wolframite-type ScNbO4 (space group P2/c); r²SCAN; rms displacement along one axis at 298 K (Sc): 0.071 Å; rms displacement along one axis at 298 K (Nb): 0.062 Å; rms displacement along one axis at 298 K (O): 0.078 Å
In2FeO4 (space group I41/amd); r2SCAN+U; rms displacement along one axis at 298 K (Fe): 0.090 Å; rms displacement along one axis at 298 K (In): 0.070 Å; rms displacement along one axis at 298 K (O): 0.077 Å
Pb2CO3Cl2 (space group P4/mbm); r²SCAN; rms displacement along one axis at 298 K (Pb): 0.144 Å; rms displacement along one axis at 298 K (C): 0.106 Å; rms displacement along one axis at 298 K (O): 0.130 Å; rms displacement along one axis at 298 K (Cl): 0.152 Å
MoSr4O6 (space group C2/c); r2SCAN+U; rms displacement along one axis at 298 K (Sr): 0.083 Å; rms displacement along one axis at 298 K (Mo): 0.062 Å; rms displacement along one axis at 298 K (O): 0.089 Å
1T-SnS2; r2SCAN+rVV10; rms displacement along one axis at 298 K (Sn): 0.100 Å; rms displacement along one axis at 298 K (S): 0.101 Å
PtMg2Ag3O6 (space group C2/m); r²SCAN; rms displacement along one axis at 298 K (Ag): 0.092 Å; rms displacement along one axis at 298 K (Mg): 0.077 Å; rms displacement along one axis at 298 K (Pt): 0.059 Å; rms displacement along one axis at 298 K (O): 0.077 Å
ZnMg3O4 (space group Cmmm); r²SCAN; rms displacement along one axis at 298 K (Mg): 0.065 Å; rms displacement along one axis at 298 K (Zn): 0.068 Å; rms displacement along one axis at 298 K (O): 0.065 Å
Ba3Ge6O12N2 (space group P-3); r²SCAN; rms displacement along one axis at 298 K (Ba): 0.108 Å; rms displacement along one axis at 298 K (Ge): 0.079 Å; rms displacement along one axis at 298 K (O): 0.108 Å; rms displacement along one axis at 298 K (N): 0.095 Å
YScB2O6 (space group R-3); r²SCAN; rms displacement along one axis at 298 K (Y): 0.074 Å; rms displacement along one axis at 298 K (Sc): 0.069 Å; rms displacement along one axis at 298 K (B): 0.073 Å; rms displacement along one axis at 298 K (O): 0.085 Å
Ge2O3F2 (space group P-1); r²SCAN; rms displacement along one axis at 298 K (Ge): 0.057 Å; rms displacement along one axis at 298 K (O): 0.067 Å; rms displacement along one axis at 298 K (F): 0.077 Å
ScGeNbO6 (space group P42nm); r²SCAN; rms displacement along one axis at 298 K (Sc): 0.069 Å; rms displacement along one axis at 298 K (Ge): 0.058 Å; rms displacement along one axis at 298 K (Nb): 0.060 Å; rms displacement along one axis at 298 K (O): 0.072 Å
Ga3Zr2 (space group Fdd2); r²SCAN; rms displacement along one axis at 298 K (Zr): 0.067 Å; rms displacement along one axis at 298 K (Ga): 0.079 Å
Sr2Si2O5(OH)2·H2O (space group Fdd2); r²SCAN; rms displacement along one axis at 298 K (Sr): 0.088 Å; rms displacement along one axis at 298 K (H): 0.152 Å; rms displacement along one axis at 298 K (Si): 0.078 Å; rms displacement along one axis at 298 K (O): 0.104 Å